Computed values

With MACE-MPA-0 (machine-learned potential), we obtain for rhombohedral Fe4Ni (space group R-3m) a unit cell volume (hexagonal axes) of 176.8 Å³, a number of atoms in the cell of 15 and a volume per atom of 11.79 Å³.